First-principles data

r²SCAN run on TiAgAl2 in P-6m2 (remark: doubtful) finished: Drude plasma energy (along c) = 2.179 eV